Computed values

compound; symmetry; system; method; remark; result
tetragonal MgGa₂GeN₄; I4̄2m, No. 121; hole carriers; HSE06 + SOC; -; "highest power factor over relaxation time (300 K) 24 ×10¹⁰ W/(m K² s); highest power factor over relaxation time (600 K) 65 ×10¹⁰ W/(m K² s); highest power factor over relaxation time (900 K) 97 ×10¹⁰ W/(m K² s)"
monoclinic Sr₂Nb₂O₇; C2/m, No. 12; hole carriers; r2SCAN + SOC; -; "highest power factor over relaxation time (300 K) 8.3 ×10¹⁰ W/(m K² s); highest power factor over relaxation time (600 K) 18 ×10¹⁰ W/(m K² s); highest power factor over relaxation time (900 K) 22 ×10¹⁰ W/(m K² s)"
tetragonal AgInGeSe₄; I4̄, No. 82; free carriers (electrons); HSE06 + SOC; -; "highest power factor over relaxation time (with a coefficient of at least 100 microvolt per K, 600 K) 4.9 ×10¹⁰ W/(m K² s); highest power factor over relaxation time (with a coefficient of at least 100 microvolt per K, 900 K) 9.3 ×10¹⁰ W/(m K² s)"
rhombohedral CdIn₄As₄S; R3m, No. 160; free carriers (electrons); r2SCAN + SOC; The undoped crystal's own electrons and holes change the coefficient by 10 μV/K or more up to 10¹⁸ per cm³ at 600 K and up to 10¹⁸ at 900 K, and the second set's often at heavier doping and lower temperature too. Those values hang on the gap, and on giving electrons and holes the same relaxation time. r2SCAN usually makes a gap too narrow. HSE06 gives these bands a gap of 0.39 eV; "highest power factor over relaxation time (with a coefficient of at least 100 microvolt per K, 600 K) 1.7 ×10¹⁰ W/(m K² s); highest power factor over relaxation time (with a coefficient of at least 100 microvolt per K, 900 K) 3.4 ×10¹⁰ W/(m K² s)"
monoclinic BiInS; C2/m, No. 12; free carriers (electrons); HSE06 + SOC; -; "highest power factor over relaxation time (with a coefficient of at least 100 microvolt per K, 600 K) 8.9 ×10¹⁰ W/(m K² s); highest power factor over relaxation time (with a coefficient of at least 100 microvolt per K, 900 K) 16 ×10¹⁰ W/(m K² s)"
monoclinic Cu₂SnS₃; Cc, No. 9; hole carriers; r2SCAN + SOC; The undoped crystal's own electrons and holes change the coefficient by 10 μV/K or more up to 10¹⁹ per cm³ at 300 K, up to 10²⁰ at 600 K and up to 10²⁰ at 900 K, and the second set's often at heavier doping and lower temperature too. Those values, of which some even have their sign reversed, hang on the gap, and on giving electrons and holes the same relaxation time. r2SCAN usually makes a gap too narrow. HSE06 gives these bands a gap of 0.57 eV; highest power factor over relaxation time (with a coefficient of at least 100 microvolt per K, 300 K) 11 ×10¹⁰ W/(m K² s)
rock salt SrTe; Fm3̄m, No. 225; free carriers (electrons); HSE06 + SOC; -; "highest power factor over relaxation time (300 K) 9.9 ×10¹⁰ W/(m K² s); highest power factor over relaxation time (600 K) 27 ×10¹⁰ W/(m K² s); highest power factor over relaxation time (900 K) 49 ×10¹⁰ W/(m K² s)"
triclinic SiAsS; P1̄, No. 2; hole carriers; HSE06 + SOC; -; "highest power factor over relaxation time (300 K) 6.1 ×10¹⁰ W/(m K² s); highest power factor over relaxation time (600 K) 16 ×10¹⁰ W/(m K² s); highest power factor over relaxation time (900 K) 28 ×10¹⁰ W/(m K² s)"
tetragonal ZnNi(CN)₄; P4₂/mcm, No. 132; hole carriers; r2SCAN + SOC; The holes are so heavy that they may hop rather than move in bands, which the calculation assumes; "highest power factor over relaxation time (300 K) 2.1 ×10¹⁰ W/(m K² s); highest power factor over relaxation time (600 K) 1.2 ×10¹⁰ W/(m K² s); highest power factor over relaxation time (900 K) 0.85 ×10¹⁰ W/(m K² s)"
orthorhombic CaB₅O₇F₃; Cmc2₁, No. 36; hole carriers; r2SCAN + SOC; -; "highest power factor over relaxation time (300 K) 10 ×10¹⁰ W/(m K² s); highest power factor over relaxation time (600 K) 17 ×10¹⁰ W/(m K² s); highest power factor over relaxation time (900 K) 18 ×10¹⁰ W/(m K² s)"
Ba2InSbS5; Cmc21; holes; HSE06 + SOC; -; "highest power factor over relaxation time (300 K) 10 ×10¹⁰ W/(m K² s); highest power factor over relaxation time (600 K) 21 ×10¹⁰ W/(m K² s); highest power factor over relaxation time (900 K) 28 ×10¹⁰ W/(m K² s)"
CsNa2BO3; Pmmn; holes; r2SCAN + SOC; -; "highest power factor over relaxation time (300 K) 19 ×10¹⁰ W/(m K² s); highest power factor over relaxation time (600 K) 30 ×10¹⁰ W/(m K² s); highest power factor over relaxation time (900 K) 30 ×10¹⁰ W/(m K² s)"